DFT results

Formula & Space group & Case & Functional & Result \\
\hline
tetragonal CuInMg2Sr & I4mm & - & HSE06 & density of states within about 0.4 eV of the Fermi level 0.487 states/eV per atom \\
monoclinic ordered Sn0.5Ge0.4Si0.1 & Cm & - & r2SCAN+SOC & density of states within about 0.4 eV of the Fermi level 0.059 states/eV per atom \\
hexagonal AlC2Hf4Se & P-6m2 & S substitutional on Se (S(Se)), 1 in 4 & PBEsol & density of states within about 0.4 eV of the Fermi level 0.248 states/eV per atom \\
NbCuNi & Imma & 1 + 1 superlattice & LDA & density of states within about 0.4 eV of the Fermi level 1.340 states/eV per atom \\
Y4NbV3Si4 & I-42m & - & AM05 & density of states within about 0.4 eV of the Fermi level 0.922 states/eV per atom; largest spin moment on one atom 0.000 μB \\
trigonal ordered Ta0.25Nb0.75S1.25Te0.75 & P3m1 & - & r2SCAN+D3(BJ) & density of states within about 0.4 eV of the Fermi level 0.663 states/eV per atom \\
ZrCo2Ge & Immm & - & HISS & density of states within about 0.4 eV of the Fermi level 0.273 states/eV per atom; spin polarisation near the Fermi level -40.92 %; largest spin moment on one atom 1.503 μB \\
LaCu2AsP & Cmmm & - & PBEsol & density of states within about 0.4 eV of the Fermi level 0.356 states/eV per atom; energy relative to the Cmcm order 1.325 meV/atom \\